Computed values

compound; symmetry; case; measured; theory; result
MgO; Fm-3m, No. 225; on the r2SCAN structure; band gap 7.6 eV; evGW0; calculated band gap 8.43 eV
Ba₄Cr₂TaS₉; P321, No. 150; -; -; r2SCAN; bulk modulus 54 GPa
ScV₂MoC₃H; R3m, No. 160; -; -; PBEsol with the coupling to phonons; Sommerfeld coefficient 14.97 mJ/(mol K²)
Na₃Bi₂ScTe₆; C2/m, No. 12; -; -; r2SCAN+rVV10; E_form -0.89 eV per atom